Within r2SCAN+U, Co1 K1 Na1 O3 (P21, monoclinic) is found to have a volume of the conventional unit cell of 192.1 Å³, a number of atoms in the cell of 12 and a volume per atom of 16.01 Å³. Cl2 S4 Sb1 Ta3 (C2/m, monoclinic) was studied in optB86b-vdW, where its cell volume equals 825.2 Å³, its number of formula units Z equals 4 and its volume per atom equals 20.63 Å³. Within PBEsol, As2 B6 N3 Sb1 (Cm, monoclinic) is found to have a unit cell volume of 241.1 Å³ and a number of formula units Z of 2. Within r2SCAN, SrPtGe (P-6m2) is found to have a cell volume V of 72.36 Å³ and a number of atoms in the cell of 3. Within r2SCAN, Nb1 Ni2 Rh6 (C2/m, monoclinic) is found to have a cell volume of 242.6 Å³ and a number of atoms in the cell of 18. Within PBEsol, Br5 K1 Sn2 (I4/mcm, tetragonal) is found to have a unit cell volume of 984.5 Å³, a number of atoms in the cell of 32 and a volume per atom of 30.76 Å³. Ni3AgIn4 (Im-3m) was studied in r2SCAN, where its unit cell volume (16 atoms) equals 260.9 Å³. Within B1WC, Au1 Br2 Cs1 I1 (I4/mmm, tetragonal) is found to have a volume of the unit cell of 723.4 Å³, a number of atoms in the cell of 20 and a volume per atom of 36.17 Å³. Ca1 O4 Si1 Sr1 (Pnma, orthorhombic) was studied in r2SCAN, where its conventional cell volume equals 418.6 Å³ and its number of formula units Z equals 4. C15H17N3O2 (P21, monoclinic) was studied in r2SCAN+rVV10, where its conventional cell volume equals 628.3 Å³ and its number of atoms in the cell equals 74. Within r2SCAN+U+rVV10, Ni2 O5 Sn1 (P-1, triclinic) is found to have a cell volume of 503.5 Å³ and a number of atoms in the cell of 48. Within HSE06, La1 Mo2 O12 Y5 (P1, triclinic) is found to have a cell volume of 287.8 Å³ and a number of formula units Z of 1.